GaAlO₃ [No. 33], Cr_Ga, site 4a: 0.18 0.15 0 by r2SCAN with HSE06 band edges → emission width at 300 K (electron capture at charge +1) 0.86 eV
BaSnF₆ [No. 67] by HSE → computed least direct gap 6.95 eV, computed band gap with spin-orbit coupling 6.89 eV, computed least direct gap with spin-orbit coupling 6.93 eV
LiBi₂NbO₆ [No. 146] by PBE0 → computed smallest direct gap 5.221 eV
nickel ditelluride/1L platinum ditelluride by r2SCAN+rVV10 → unrelaxed work of separation 0.394 J/m², spacing 3.08 Å, work function of the contact 4.66 eV, change of vacuum level on adding the sheet -0.166 eV
Ti₅Mo₄Pd [No. 123] by r²SCAN → resistivity times mean free path along worst axis 15.2 ×10⁻¹⁶ Ω m²
Mg₈RuCu₂ [No. 71] by r²SCAN → resistivity times mean free path along worst axis 32.6 ×10⁻¹⁶ Ω m²
cubic elpasolite Cs₂NaYF₆, positive charge carriers (holes) by r2SCAN+SOC (remark: The holes are so heavy that they may hop rather than move in bands, which the calculation assumes) → Seebeck coefficient at 600 K (doping 1e+18 per cm³) 929 μV/K, Seebeck coefficient at 600 K (doping 1e+19 per cm³) 730 μV/K, Seebeck coefficient at 600 K (doping 1e+20 per cm³) 532 μV/K, Seebeck coefficient at 600 K (doping 1e+21 per cm³) 334 μV/K
LuMnSi [No. 62] by r²SCAN → interband ε2 (3 eV) 10, interband ε2 (5 eV) 8.0